Compound	Space group	Theory	Reflectivity at 450 nm [%]	Reflectivity at 550 nm [%]	Reflectivity at 633 nm [%]	Reflectivity at 650 nm [%]
Au3Sr2	Immm, orthorhombic	r2SCAN meta-GGA	44	52	56	57